Computed values

[PET-OMat-S (machine-learned potential)] Al1 Hg1 Sc2 in Fm-3m, #225: volume of the unit cell = 334.5 Å³, number of atoms in the cell = 16
[r2SCAN+rVV10] Fe1 Sb1 Se1 in P2₁/c, #14: volume of the unit cell = 213.2 Å³, number of formula units Z = 4
[GGA-PBEsol] Al2 O6 W1 in P-31m, #162: volume of the unit cell (Z = 1) = 84.25 Å³, volume per atom = 9.361 Å³
[HSEsol] Ag16 Cd7 Ge8 Pd1 S32 in P1, #1: volume of the unit cell (Z = 1) = 1414 Å³
[vdW-DF2] Bi1 F8 Mg1 Sb1 in Cm, #8: volume of the unit cell (22 atoms) = 328.8 Å³
[r2SCAN+D3(BJ)] Br1 Hg1 in I4/mmm, #139: volume of the unit cell (8 atoms) = 243.2 Å³, volume per atom = 30.40 Å³
[r²SCAN] Hf3Zr3N6SO2 in Cm: volume of the unit cell (30 atoms) = 380.8 Å³, volume per atom = 12.69 Å³
[r²SCAN] Co2Cu4Al9 in P-3m1: volume of the unit cell (15 atoms) = 211.0 Å³, volume per atom = 14.07 Å³
[r²SCAN] delafossite AgAlO2 in R-3m: volume of the unit cell (hexagonal axes) = 132.0 Å³, number of formula units Z = 3
[r²SCAN] Ca4 Ge4 In3 in C2/m, #12: volume of the unit cell = 536.8 Å³, number of formula units Z = 2
[GGA-PBEsol] corundum-type In₂O₃ in R-3c, #167: volume of the unit cell (hexagonal axes) = 383.7 Å³, number of formula units Z = 6, volume per atom = 12.79 Å³
[PET-OMAD-S (machine-learned potential)] Al1 Cd1 Sb1 Te1 in R3m, #160: volume of the unit cell (hexagonal axes, Z = 3) = 376.7 Å³
[DFT-LDA] cubic GeSe: volume of the unit cell = 167.3 Å³, number of atoms in the cell = 8, volume per atom = 20.91 Å³
[r²SCAN] Ga1 Nb1 Zr1 in P4/nmm, #129: volume of the unit cell (Z = 2) = 113.6 Å³
[GGA-PBEsol] Ir3 Ti4 in R-3, #148: volume of the unit cell (hexagonal axes) = 613.4 Å³, number of atoms in the cell = 42
[r²SCAN] Er2 Rh3 Si1 in R-3m, #166: volume of the unit cell (hexagonal axes) = 302.6 Å³, number of atoms in the cell = 18
[GGA-PBE] MnP-type CrP: volume of the unit cell = 96.90 Å³, number of formula units Z = 4, volume per atom = 12.11 Å³
[r2SCAN+rVV10] Ga2 O3 in P-3m1, #164: volume of the unit cell = 51.45 Å³, number of atoms in the cell = 5
[r2SCAN+rVV10] Cl2 Dy1 Ge1 Y1 in P3m1, #156: volume of the unit cell = 130.3 Å³, number of formula units Z = 1
[GGA-PBEsol] Ag1 S1 Sc1 Se2 Sr1 in Cmcm, #63: volume of the unit cell = 529.5 Å³, number of formula units Z = 4, volume per atom = 22.06 Å³
[mBEEF] Ag2 Mg1 S4 Sn1 in P-42m, #111: volume of the unit cell = 193.9 Å³, number of formula units Z = 1
[EAM (force field)] Co3 Cu2 Ni1 Pt6 in C2/m, #12: volume of the unit cell = 308.2 Å³, number of atoms in the cell = 24
[GGA-PBEsol] Ca3 Co6 La2 in R-3m, #166: volume of the unit cell (hexagonal axes) = 737.6 Å³, number of atoms in the cell = 33
[r²SCAN] Cu3GeTe2 in P63/mmc: volume of the unit cell = 246.0 Å³, number of atoms in the cell = 12, volume per atom = 20.50 Å³